{"formula": "HfMoCo5ZnGa2", "sg": "C2/m, monoclinic", "xc": "r²SCAN", "cell volume V (40 atoms) [Å³]": 514.0}
{"formula": "In4BAs5", "sg": "Imm2, orthorhombic", "xc": "SG4", "conventional cell volume [Å³]": 491.8, "number of formula units Z": 2, "volume per atom [Å³]": 24.59}